First-principles data

r²SCAN run on ternary skutterudite Rh₂Ge₃S₃ (#148) finished: average electron effective mass = 1.40 m₀
r²SCAN run on RbRh(SO₄)₂ (#12) finished: average electron effective mass = 2.10 m₀
r2SCAN+rVV10 run on Cs2ZnGeCl6 (Fm-3m) finished: average electron effective mass = 0.32 m₀
OFR2 run on NaAlS₂ (#119) finished: average electron effective mass = 0.28 m₀
r²SCAN run on GdCuO3 (Pnma) finished: average electron effective mass = 1.50 m₀
PBEsol run on BaCdLa2O5 (Immm) finished: average electron effective mass = 0.79 m₀
r²SCAN run on CsMgZnBO₃Br₂ (#146) finished: average electron effective mass = 0.45 m₀
TASK run on Cu₂GaBTe₄ (#82) (remark: doubtful) finished: average electron effective mass = 0.25 m₀
r²SCAN run on Na₂ScFeO₄ (#10) (remark: doubtful) finished: average electron effective mass = 1.86 m₀
r²SCAN run on WMo3Se8 (P-6m2), -3% biaxial strain in the (0001) plane finished: average electron effective mass = 0.46 m₀
r²SCAN run on MgGaF₅ (#15), -3.6% biaxial strain in (100), no Poisson relaxation finished: average electron effective mass = 0.58 m₀
r2SCAN+rVV10 run on CsRbAg₂HfSe₄ (#3) finished: average electron effective mass = 0.37 m₀
mBJ run on Bi2Si2O7 (C2/m), +1% biaxial strain in the (001) plane, other dimensions held finished: average electron effective mass = 0.84 m₀
r2SCAN+rVV10 run on Sr₅GeSb₂ (#62) finished: average electron effective mass = 0.60 m₀
r2SCAN+rVV10 run on cesium hexachlororhenate (#225) finished: average electron effective mass = 2.70 m₀
r2SCAN+rVV10 run on C15H21BrO2 (P21) finished: average electron effective mass = 4.00 m₀